Computed values

Compound	Space group	Functional	Calculated band gap with spin-orbit coupling [eV]
intermetallic YAu2In3	Pmc2_1, orthorhombic	r2SCAN	0.00